Calculated properties

Mg2AgAu (Fm-3m) by GGA-PBEsol => cell volume V (Z = 4) 277.8 Å³
TiNi2Si2 (I4/mmm) by r²SCAN => cell volume V 127.3 Å³, number of atoms in the cell 10